{"formula": "La4ZnAl2", "sg": "R-3m", "case": "(10-11)-oriented surface, film thickness 13.4 Å", "xc": "PET-OMAD-S (machine-learned potential)", "surface energy [J/m2]": 0.86}
{"formula": "Ag2Cu4Al", "sg": "R3m", "case": "(11-20)-oriented surface, film thickness 5.5 Å", "xc": "PET-OMat-S (machine-learned potential)", "surface energy [J/m2]": 1.10}
{"formula": "Zr2PbN", "sg": "P6_3/mmc", "case": "(10-10)-oriented surface", "xc": "DFT (r2SCAN)", "surface energy [J/m2]": 1.25}
{"formula": "Fe5Ir", "sg": "Cmmm", "case": "(110)-oriented surface, top layer a half-occupied layer of Fe, then Fe, Fe and Ir", "xc": "DFT (r2SCAN)", "surface energy [J/m2]": 2.61}